Calculated properties

r2SCAN+rVV10 run on tetragonal Hg₂SnSe₄ [I4̄, #82], T = 300 K finished: frequency below which heat is carried in 100 nm grains (50%) = 24 cm-1, frequency below which heat is carried in 100 nm grains (90%) = 58 cm-1
DFT-r2SCAN run on monoclinic TiW [P2₁/m, #11] finished: interband ε2 (0.5 eV) = 96, interband ε2 (0.75 eV) = 63, interband ε2 (1 eV) = 36, interband ε2 (1.25 eV) = 27, interband ε2 (1.5 eV) = 22, interband ε2 (2 eV) = 19